According to PET-OMat-S (machine-learned potential), rhombohedral KTiTe2 in R3m, #160 (with the lattice vectors of KZrTe2) has an isotropic shear modulus μ (Hill approximation) of 15.97 GPa, a Young's modulus (Voigt–Reuss–Hill average) of 39.53 GPa, an elastic stiffness coefficient c11 of 47.62 GPa, an elastic stiffness coefficient c12 of 11.64 GPa, an elastic stiffness coefficient c13 of 14.26 GPa and an elastic stiffness coefficient c33 of 51.24 GPa.
At the HSE06 level, tetragonal SnSiO4 in I-4, #82 shows a band strength A of the most intense infrared absorption with the HSE06 hybrid functional of 2110 km/mol per formula unit, a summed intensity of all IR-active modes per unit volume with the HSE06 hybrid functional of 37.97 km/mol per Å³, a strongest IR line intensity normalized to the sum of all IR intensities, calculated with HSE06 of 50 % and a position of the strongest IR peak (HSE06) of 975 cm^-1.